Simulation summary

According to r2SCAN+U+rVV10, Co2(TeO3)Br2 in Pccn has a formation energy per atom of -1.03 eV/atom.
At the DFT-r2SCAN level, Sr2TcO4 in I4/mmm (T = 600 K) shows a phononic part of the thermal conductivity for heat flow along the crystallographic a axis of 3.1 W m⁻¹ K⁻¹, a κ_lat (b axis) of 3.1 W m⁻¹ K⁻¹ and a lattice thermal conductivity along the c axis of 2.7 W m⁻¹ K⁻¹.
According to DFT-r2SCAN, NiRh2Zn3 in P-3m1 has a formation energy per atom of -0.39 eV/atom.
According to DFT-r2SCAN, GdCuO3 in R-3c has a number of 5d electrons per gadolinium atom in filled states of 1.2, a centre of gravity of the occupied Gd 5d states with respect to the top of the valence band of -3.33 eV, a number of 4f electrons per gadolinium atom in filled states of 7.1, a centre of gravity of the occupied Gd 4f states with respect to the top of the valence band of -3.32 eV, a number of 3d electrons per copper atom in filled states of 8.9 and a centre of gravity of the occupied Cu 3d states with respect to the top of the valence band of -3.74 eV.
At the DFT-r2SCAN level, calcium selenate (CaSeO4) in Pbcn shows a calculated band gap E_g of 2.97 eV.
At the DFT-r2SCAN level, ZrRu3B2 in P6/mmm shows a real part ε_1 of the complex permittivity for 633 nm light of 8.2 and an Im(ε) at 633 nm of 16.
According to DD-RSH-CAM, interstitial H in CuAlS2 in P-4m2 has a trap level E_t − E_v (+/-) of 1.66 eV and a trap depth E_c − E_t (+/-) of 1.84 eV.
According to r2SCAN+rVV10, Ca4BiSbN in I4mm has a number of 6s electrons per bismuth atom in filled states of 1.8, a Bi 6s-band center vs. E_F (occupied states) of -9.72 eV, a number of 6p electrons per bismuth atom in filled states of 4.7, a Bi 6p-band center vs. E_F (occupied states) of -1.00 eV, a number of 5s electrons per antimony atom in filled states of 1.8 and a Sb 5s-band center vs. E_F (occupied states) of -8.02 eV.
According to revPBE, rock-salt calcium monoselenide has a formation energy per atom of -1.97 eV/atom. In experiments on CaSe (Fm-3m), the formation enthalpy is -88 kcal/mol, or -1.91 eV/atom (298 K).
At the r2SCAN+rVV10 level, hexagonal molybdenum disulfide (0001) on AlInN2(010) [wurtzite (10-10)] shows a work of separation of 0.70 J/m^2, a smallest cross-interface atomic separation of 2.78 Å and an interface dipole potential of -0.15 eV.
According to DFT-r2SCAN, Bi(Te) (site 2 of 2) in Pb4SnSe2Te3 in C2/m (1/9 substitution) has a calculated highest occupied to lowest unoccupied eigenvalue gap of 0.000 eV.
According to PBEsol+DMFT, Nb in Pm-3n has a largest lasting magnetic moment of any d shell in the paramagnetic regime of 0.189 Bohr magnetons, an instantaneous d-shell moment (maximum over sites) of 1.763 Bohr magnetons and a quasiparticle mass renormalization of 1.135.
According to r2SCANh, ordered In0.625Al0.375P0.875Sb0.125 in Pm has a calculated widest gap in the density of states around E_F of 1.625 eV and a calculated highest occupied to lowest unoccupied eigenvalue gap of 1.625 eV.
According to DFT-r2SCAN, Y4Ni3In16 in P4/mmm has an yttrium electric field gradient (V_zz) of 1.96 ×10²¹ V/m² and an yttrium electric field gradient (EFG) asymmetry parameter of 0.95.
At the PET-MAD (a learned potential that was trained on r2SCAN), at its own relaxed structure and not DFT's level, aluminum trihydride (AlH3) in R-3c shows a formation energy per atom of -0.07 eV/atom. As measured, it has a formation enthalpy of -2.7 kcal/mol (298 K).
At the DFT-r2SCAN level, LaNiZn2Ga in P4/mmm shows a La 5d projected DOS at the Fermi level (states/eV per La atom) of 0.41, a La 4f projected DOS at the Fermi level (states/eV per La atom) of 0.046, a Ni 3d projected DOS at the Fermi level (states/eV per Ni atom) of 0.31, a Zn 3d projected DOS at the Fermi level (states/eV per Zn atom) of 0.003, a Ga 4s projected DOS at the Fermi level (states/eV per Ga atom) of 0.004 and a Ga 4p projected DOS at the Fermi level (states/eV per Ga atom) of 0.32.